Calculated properties

[vdW-DF-cx] Hf2CrPd [#225]: cell volume = 265.9 Å³, number of formula units Z = 4
[optB88-vdW] CuAlSeS [Pm]: cell volume = 198.6 Å³, number of atoms in the cell = 8